PrHoS₃ in Cmcm, no. 63 by r2SCAN meta-GGA → conventional cell volume (20 atoms) 478.4 Å³
CsCl-type LuAu by PBE+D3(BJ) → unit-cell volume (Z = 1) 42.57 Å³
Cd₂SnSiSb₄ in I-42m, no. 121 by r²SCAN+SOC → unit cell volume (16 atoms) 521.8 Å³
Sr2Sc2(B2O5)(BO3)2 in P-1 by r2SCAN meta-GGA → unit cell volume (19 atoms) 220.4 Å³
W₄Ni₃ in Fmm2, no. 42 by PET-OMat-S (machine-learned potential) → unit cell volume 390.4 Å³, number of formula units Z 4
Mn₅Se₂S₃ in R-3m, no. 166 by r²SCAN+rVV10 → cell volume (hexagonal axes, 30 atoms) 538.5 Å³
Tl₄TiS₄ in P-43m, no. 215 by r²SCAN+rVV10 → unit cell volume 253.0 Å³, number of atoms in the cell 9
MnO2 in P42nm by PBEsol+U → conventional cell volume (6 atoms) 56.23 Å³